Within r2SCAN meta-GGA, the (0001) surface of Sr3Cr2O8 (R-3m) (ending in Sr over 3 O) is found to have a vertical relaxation of surface strontium (negative towards the centre of the slab) of -0.16 Å.

a Ca3 Ge4 Ir4(110) slab (I-43m) (a half-occupied layer of Ca termination above Ge) was studied in r2SCAN meta-GGA, where its vertical relaxation of surface calcium (negative towards the centre of the slab) equals -0.34 Å.

a Ho7 I12 Pt1(10-10) slab (R-3) (I termination above I, I, Ho, I, Ho, I, I, Ho and HoPt) was studied in r2SCAN+rVV10, where its vertical relaxation of surface iodine (negative towards the centre of the slab) equals -0.03 Å.

a Co1 O6 Sr2 Ta1(110) slab (Fm-3m) (a half-occupied layer of O termination above Sr2CoTaO2) was studied in r2SCAN+U, where its vertical relaxation of surface oxygen (negative towards the centre of the slab) equals -0.29 Å.

Within r2SCAN+rVV10, the (110) surface of PdTe2 (Cmce) (ending in Te over Pd) is found to have a vertical relaxation of surface tellurium (negative towards the centre of the slab) of -0.29 Å.

Within r2SCAN meta-GGA, a B1 Sc5 Se4(110) slab (I4/m) (Se termination above Sc) is found to have a vertical relaxation of surface selenium (negative towards the centre of the slab) of 0.09 Å.

a K1 P1 S4 Sr1(100) slab (Pnma) (K termination above S) was studied in r2SCAN+rVV10, where its vertical relaxation of surface potassium (negative towards the centre of the slab) equals -0.27 Å.

an Ag1 La1 O1 S1(001) slab (P4/nmm) (a half-occupied layer of Ag termination above S) was studied in r2SCAN meta-GGA, where its vertical relaxation of surface silver (negative towards the centre of the slab) equals -0.69 Å.

an Al4 Co1 La1(100) slab (Pmma) (a half-occupied layer of Al termination above Al and LaCoAl) was studied in r2SCAN meta-GGA, where its vertical relaxation of surface aluminum (negative towards the centre of the slab) equals -0.12 Å.

Within r2SCAN+U, a Co1 O6 Ti1 W1(10-12) slab (P-31c) (2 O termination above 2 O and TiW) is found to have a vertical relaxation of surface oxygen (negative towards the centre of the slab) of 0.01 Å.

a Bi1 Ca2 Fe1 O6(110) slab (C2/m) (a half-occupied layer of Bi termination above O) was studied in r2SCAN+U, where its vertical relaxation of surface bismuth (negative towards the centre of the slab) equals -0.05 Å.

Within r2SCAN+rVV10, a C1 Y3(013) slab (Immm) (a half-occupied layer of Y termination above Y and C) is found to have a vertical relaxation of surface yttrium (negative towards the centre of the slab) of -0.23 Å.

a Ba1 Ce2 S5 Zn1(101) slab (I4/mcm) (a half-occupied layer of S termination above S and Ce) was studied in r2SCAN meta-GGA, where its vertical relaxation of surface sulfur (negative towards the centre of the slab) equals 0.01 Å.

an orthorhombic YFeO3(100) slab (2 O termination above Y) was studied in r2SCAN+U, where its vertical relaxation of surface oxygen (negative towards the centre of the slab) equals -0.25 Å.

an ilmenite-type NiMnO3(0001) slab (Ni termination above 3 O) was studied in r2SCAN+U, where its vertical relaxation of surface nickel (negative towards the centre of the slab) equals -0.41 Å.

Within r2SCAN+rVV10, a Ba8 O2 Pd1(110) slab (C2/m) (Ba termination above Ba and O) is found to have a vertical relaxation of surface barium (negative towards the centre of the slab) of -0.11 Å.

a hexagonal FeInO3(10-10) slab (P6_3/mmc) (FeO2 termination above In2O2) was studied in r2SCAN+U, where its vertical relaxation of surface iron (negative towards the centre of the slab) equals -0.20 Å and its vertical relaxation of surface oxygen (negative towards the centre of the slab) equals 0.03 Å.

Within r2SCAN+rVV10, a P2 Pb3 S8(100) slab (P2_13) (S (out of 3 S) termination above S, Pb, 2 S (out of 3 S) and P) is found to have a vertical relaxation of surface sulfur (negative towards the centre of the slab) of 0.16 Å.

Within r2SCAN meta-GGA, an O4 P1 Rb3(100) slab (Pnma) (O termination above 2 Rb) is found to have a vertical relaxation of surface oxygen (negative towards the centre of the slab) of -0.14 Å.

a Mo1 O6 Sc3(11-23) slab (R-3) (a half-occupied layer of O termination above a half-occupied layer of Mo, a half-occupied layer of O and O) was studied in r2SCAN+U, where its vertical relaxation of surface oxygen (negative towards the centre of the slab) equals -0.28 Å.

Within r2SCAN meta-GGA, a Ba1 La2 N6 Ta2(101) slab (I4/mmm) (a half-occupied layer of Ba termination above N) is found to have a vertical relaxation of surface barium (negative towards the centre of the slab) of -0.04 Å.

a F6 Mg1 Rh1(10-11) slab (R-3) (a half-occupied layer of Mg termination above F) was studied in r2SCAN meta-GGA, where its vertical relaxation of surface magnesium (negative towards the centre of the slab) equals -1.35 Å.

Within r2SCAN+rVV10, an Ag2 Be1 Sn1 Te4(001) slab (I-42m) (a half-occupied layer of Ag termination above 2 Te) is found to have a vertical relaxation of surface silver (negative towards the centre of the slab) of -1.20 Å.

Within r2SCAN+U, a Co1 F6 Zn1(0001) slab (R-3) (a half-occupied layer of Zn termination above 3 F) is found to have a vertical relaxation of surface zinc (negative towards the centre of the slab) of -1.83 Å.

a La1 Ni1 P1(0001) slab (P6_3/mmc) (a half-occupied layer of La termination above NiP) was studied in r2SCAN meta-GGA, where its vertical relaxation of surface lanthanum (negative towards the centre of the slab) equals -0.37 Å.

The (110) surface of La3InC (Pm-3m) (ending in half a plane of La over LaInC) was studied in r2SCAN meta-GGA, where its vertical relaxation of surface lanthanum (negative towards the centre of the slab) equals -0.47 Å.

Within r2SCAN meta-GGA, a NaCl-type BaO(100) slab (BaO termination above BaO) is found to have a vertical relaxation of surface oxygen (negative towards the centre of the slab) of -0.18 Å and a vertical relaxation of surface barium (negative towards the centre of the slab) of -0.03 Å.

The (010) surface of CaNiGa4 (Cmcm) (ending in half a plane of Ga over Ga) was studied in r2SCAN meta-GGA, where its vertical relaxation of surface gallium (negative towards the centre of the slab) equals -0.32 Å.

Within r2SCAN meta-GGA, the (0001) surface of rhombohedral Al4C3 (R-3m) (ending in Al over C) is found to have a vertical relaxation of surface aluminum (negative towards the centre of the slab) of -0.09 Å.

Within r2SCAN meta-GGA, the (131) surface of Mg6Se5S (C2/m) (ending in Mg6Se5S over Mg6Se5S) is found to have a vertical relaxation of surface magnesium (negative towards the centre of the slab) of -0.14 Å, a vertical relaxation of surface selenium (negative towards the centre of the slab) of 0.11 Å and a vertical relaxation of surface sulfur (negative towards the centre of the slab) of -0.04 Å.

Within r2SCAN+U, the (12-1) surface of BiNiO(AsO4) (P-1) (ending in O (out of 3 O) over Ni, BiO, As, O, 2 O (out of 3 O) and 3 O) is found to have a vertical relaxation of surface oxygen (negative towards the centre of the slab) of -0.35 Å.

Within r2SCAN meta-GGA, a P1 Ta3(100) slab (P4_2/n) (TaP termination above Ta) is found to have a vertical relaxation of surface phosphorus (negative towards the centre of the slab) of -0.05 Å and a vertical relaxation of surface tantalum (negative towards the centre of the slab) of -0.17 Å.